{"compound": "Ag2Br4Pb", "space_group": "#12", "method": "r2SCAN", "volume of the conventional unit cell [Å³]": 442.9, "number of formula units Z": 2}
{"compound": "BiPRb2Sn2", "space_group": "#156", "method": "HSE06", "cell volume [Å³]": 217.2, "number of formula units Z": 1}
{"compound": "Au2AgSn3", "space_group": "R-3c", "method": "PBEsol", "unit cell volume (hexagonal axes) [Å³]": 810.5, "number of atoms in the cell": 36}
{"compound": "1T-tin(IV) sulfide", "method": "PET-OMAD-S+D3(BJ) (machine-learned potential)", "unit cell volume [Å³]": 63.00, "number of atoms in the cell": 3, "volume per atom [Å³]": 21.00}
{"compound": "AlAsInP", "space_group": "#156", "method": "PBEsol", "volume of the unit cell (4 atoms) [Å³]": 96.28}
{"compound": "cubic cadmium(II) telluride", "method": "B3LYP", "volume of the conventional unit cell (8 atoms) [Å³]": 298.3}
{"compound": "Ra2La2NiW2O12", "space_group": "R-3m", "method": "r2SCAN+U", "cell volume V (hexagonal axes) [Å³]": 784.9, "number of atoms in the cell": 57}
{"compound": "Cl9Pd2Rb5", "space_group": "#139", "method": "r2SCAN+rVV10", "conventional cell volume (32 atoms) [Å³]": 931.5}